Within PBEsol, CdZn₃S₃Se (#8) is found to have an avg. NN distance at the Cd site (4 neighbors) of 2.508 Å.